Al<sub>3</sub>Ta<sub>4</sub>Y<sub>2</sub>N<sub>3</sub> (space group C2/c)
functional: r²SCAN
electrons per atom (filled shells, N 2p): 4.0
band centre from the Fermi level (filled shells, N 2p): -6.11 eV

Rb5Ce2Br12 (space group C2/m)
functional: r2SCAN+U
electrons per atom (filled shells, Rb 4p): 6.0
band centre from the Fermi level (filled shells, Rb 4p): -9.97 eV
electrons per atom (filled shells, Ce 5d): 1.8
electrons per atom (filled shells, Ce 4f): 1.0
band centre from the Fermi level (filled shells, Ce 4f): -0.64 eV
electrons per atom (filled shells, Br 4p): 5.5

Cu6GeTaS8 (space group P63mc)
functional: r²SCAN
electrons per atom (filled shells, S 3p): 4.7
band centre from the Fermi level (filled shells, S 3p): -3.75 eV

AlAgSe<sub>2</sub> (space group P4<sub>2</sub>/m)
functional: r2SCAN+rVV10
electrons per atom (filled shells, Ag 4d): 9.8
band centre from the valence band top (filled shells, Ag 4d): -2.96 eV
electrons per atom (filled shells, Al 3p): 1.7
electrons per atom (filled shells, Se 4p): 4.6
band centre from the valence band top (filled shells, Se 4p): -2.35 eV

AgNiAs<sub>2</sub> (space group P-3m1)
functional: r²SCAN
electrons per atom (filled shells, Ni 3d): 8.8
band centre from the Fermi level (filled shells, Ni 3d): -2.50 eV
electrons per atom (filled shells, Ag 4d): 9.8
band centre from the Fermi level (filled shells, Ag 4d): -4.91 eV
electrons per atom (filled shells, As 4s): 1.8
band centre from the Fermi level (filled shells, As 4s): -11.29 eV

Ca3Ni2Pt7 (space group R-3m)
functional: r²SCAN
electrons per atom (filled shells, Ni 3d): 8.9
band centre from the Fermi level (filled shells, Ni 3d): -1.59 eV
electrons per atom (filled shells, Pt 5d): 9.1
band centre from the Fermi level (filled shells, Pt 5d): -3.44 eV

titanite (TiCaSiO<sub>5</sub>) (space group C2/c)
functional: r²SCAN
electrons per atom (filled shells, Ti 3d): 1.9
band centre from the valence band top (filled shells, Ti 3d): -3.04 eV
electrons per atom (filled shells, Si 3p): 0.9
band centre from the valence band top (filled shells, Si 3p): -4.00 eV
electrons per atom (filled shells, O 2p): 5.1
band centre from the valence band top (filled shells, O 2p): -2.25 eV

ordered PbZr<sub>0.5</sub>Ti<sub>0.5</sub>O<sub>3</sub> (space group P4mm)
functional: r²SCAN
electrons per atom (filled shells, Ti 3d): 2.0
band centre from the valence band top (filled shells, Ti 3d): -3.29 eV
electrons per atom (filled shells, O 2p): 4.9
band centre from the valence band top (filled shells, O 2p): -2.50 eV

NbCoRhIr (space group Pmmm)
functional: r²SCAN
electrons per atom (filled shells, Nb 4d): 4.2
band centre from the Fermi level (filled shells, Nb 4d): -3.49 eV
electrons per atom (filled shells, Co 3d): 7.7
band centre from the Fermi level (filled shells, Co 3d): -2.35 eV
electrons per atom (filled shells, Rh 4d): 8.2
band centre from the Fermi level (filled shells, Rh 4d): -3.19 eV

ordered SnI<sub>0.5</sub>Cl<sub>1.5</sub> (space group C2/m)
functional: r2SCAN+rVV10
electrons per atom (filled shells, Sn 5s): 1.9
band centre from the valence band top (filled shells, Sn 5s): -4.70 eV
electrons per atom (filled shells, Sn 5p): 1.4
electrons per atom (filled shells, I 5p): 5.2
band centre from the valence band top (filled shells, I 5p): -1.50 eV
electrons per atom (filled shells, Cl 3p): 5.4

SnGa<sub>7</sub> (space group I4/mmm)
functional: r²SCAN
electrons per atom (filled shells, Sn 5p): 2.2
band centre from the Fermi level (filled shells, Sn 5p): -3.85 eV

AuBrF<sub>2</sub> (space group Pnna)
functional: r2SCAN+rVV10
electrons per atom (filled shells, Au 5d): 8.9
band centre from the valence band top (filled shells, Au 5d): -3.35 eV
electrons per atom (filled shells, Br 4p): 5.0
band centre from the valence band top (filled shells, Br 4p): -2.55 eV
electrons per atom (filled shells, F 2p): 5.6
band centre from the valence band top (filled shells, F 2p): -2.47 eV